When cubic KSrGaH6 (F-43m, No. 216) is calculated with r2SCAN+rVV10, the net magnetic moment is 0.00 μB per atom.
We ran r2SCAN+rVV10 on Cs2NaLuF6 (Fm-3m) and found that its density is 5.45 g/cm³, its energy above competing phases is -33 meV/atom and its cohesive energy is 4.87 eV/atom.